DFT results

At the r²SCAN with HSE06 band edges level, a Ni substitutional on Mg in ordered Mg0.25Zn0.75Se in I-42m shows a ZPL for capture of a valence-band hole (initial charge state -1) of 2.07 eV, an E_rel (h⁺ capture at q = -1) of 0.21 eV, an average phonon energy ⟨ħω⟩ for hole trapping at a defect of charge -1 of 21 meV, a Huang–Rhys factor S (lower bound, hole capture, q = -1) of 10.0, a classical activation energy for non-radiative capture of a hole by the defect with charge -1 of 4.18 eV and a vertical emission energy for radiative hole capture by the -1 state of 1.87 eV.
At the r2SCAN meta-GGA level, Ca8Rh2Pt in Cm shows a DOS at the Fermi level (SOC included) of 0.63 per eV per atom and a cohesive energy including spin-orbit coupling of 3.30 eV/atom.
At the r2SCAN meta-GGA level, Y2Co2Si2C in C2/m shows a resistivity–mean free path product along the worst axis of 32.3 ×10⁻¹⁶ Ω m².
According to HSE06 hybrid DFT, NaAlSe2 in C2 has a calculated minimum direct energy gap of 3.778 eV.
At the r²SCAN+rVV10 shifted to the HSE06 gap level, C11H12O5S in P-1 shows a long-wavelength refractive index of 1.72, an ε_inf of 2.95, a real part of the complex refractive index at 589 nm of 1.75, a static electronic birefringence of 0.259, a birefringence at a wavelength of 589 nm of 0.296 and a Vd of 27.
According to r²SCAN+rVV10 with HSE06 band edges, the PtTe2/BiITe vdW heterojunction (remark: unreliable, as it has next to no gap; this method failed a lab check: barrier for holes) has a VBM of BiITe relative to PtTe2 of -1.19 eV.
At the DFT (PBEsol) level, ScPtPd2 in P4/mmm shows a ΘD (elastic) of 349.8 K.
At the r2SCAN meta-GGA level, Na2MoO3(SeO3) in P2_13 shows a F_vib(50 K) of 65 meV atom⁻¹, a F_vib(100 K) of 63 meV atom⁻¹, a F_vib(200 K) of 51 meV atom⁻¹, a F_vib(298 K) of 32 meV atom⁻¹, a F_vib(600 K) of -64 meV atom⁻¹ and a F_vib(1000 K) of -246 meV atom⁻¹.
At the r2SCAN meta-GGA level, MgAu5In2 in I4/mmm shows a magnitude of e²qQ/h at the In site of 21.4 MHz and a max. NQR freq. (In) of 3.57 MHz.
According to DFT (PBEsol), Ta2Ge in I4/mmm (cell parameters taken from Ta2Sn) has a D(E) averaged from about 0.2 eV below to about 0.2 eV above EF of 0.487 states/eV per atom, an average electron speed at the Fermi level of 5.078 10⁵ m/s, a GH of 66.89 GPa, a Young's modulus (Voigt–Reuss–Hill average) of 168.9 GPa, an elastic stiffness c11 of 204.1 GPa and an elastic stiffness c12 of 81.42 GPa.
At the HSE06 hybrid DFT level, TaAg2Al2Ge in I4/mmm shows a lowest optical-branch frequency at the BZ center (negative for an imaginary mode) of -43.62 cm-1.
At the r2SCAN meta-GGA level, Li2B3O4F3 in P2_12_12_1 shows a largest component of the Pockels tensor of 0.34 pm/V, a maximum electro-optic figure of merit n³r of 0.95 pm/V and a maximum electro-optic figure of merit n³r/ε (ε along the field) of 0.22 pm/V.
According to r2SCAN meta-GGA, MgZrIrIn in F-43m ([110] axis strained uniaxially by +1.5%) has an ε(0) of 36.2.
At the PET-OMat-S (machine-learned potential) level, a Zr substitutional on Ti (site 2 of 4) in Ti7CuAl6 in P2/m (on 1 of 14 sublattice sites) shows a substitution energy of 0.12 eV.
According to DFT-LDA, Ba2CdH6 in Fm-3m has a formation energy per atom of -0.45 eV/atom.
At the HSE06 + SOC level, zinc-blende cadmium oxide shows a Seebeck coefficient at zero doping and 600 K with 1/τ(E) ∝ DOS(E) of -772 uV/K and a Seebeck coefficient at zero doping and 900 K with 1/τ(E) ∝ DOS(E) of -498 uV/K.
According to r²SCAN+U+rVV10, Ni(NO3)2·2H2O in P21/c has a mean atoms-in-molecules (AIM) charge on Ni of 1.42 e, a mean atoms-in-molecules (AIM) charge on N of 0.91 e, a mean atoms-in-molecules (AIM) charge on H of 0.63 e and a mean atoms-in-molecules (AIM) charge on O of -0.72 e.
At the r²SCAN+rVV10 level, C24H28B2N4Ni in P-1 shows a formation energy per atom of -0.05 eV/atom.
At the r²SCAN+D3(BJ) level, Ni3GeTe2 in P6_3/mmc shows a D(E) averaged from about 0.4 eV below to about 0.4 eV above EF of 0.539 states/eV per atom.
According to r²SCAN+U, GdMnGe2O7 in Cmme has a bulk modulus B0 of 150 GPa.
According to r2SCAN meta-GGA, YAuO2 in R-3m has a ⟨V_Bader⟩(Y) of 12.7 Å3, a ⟨V_Bader⟩(Au) of 25.8 Å3 and a ⟨V_Bader⟩(O) of 13.7 Å3.
At the HSE06 hybrid DFT level, As in place of P at the interface of In0.5Al0.5P on In0.5Ga0.5P(001) (1.55×10¹⁴ per cm²) shows a segregation energy from bulk In0.5Ga0.5P of 0.00 eV, a segregation energy from bulk In0.5Al0.5P of -0.05 eV, an energy of partitioning from In0.5Ga0.5P into In0.5Al0.5P of 0.05 eV and a shift of the VBO and CBO (In0.5Al0.5P − In0.5Ga0.5P) of 0.00 eV.
According to r²SCAN+rVV10 shifted to the HSE06 gap, InAsSe3 in C2/m has a long-wavelength refractive index of 2.72, an ε_inf of 7.41, a real part of the complex refractive index at 589 nm of 2.97, a static electronic birefringence of 0.315, a birefringence at a wavelength of 589 nm of 0.337 and a direct absorption onset at α = 1 μm⁻¹ of 1.23 eV.
At the HSE06 hybrid DFT level, Y2MnRh4As3 in P-4m2 shows a calculated band gap of 0.00 eV.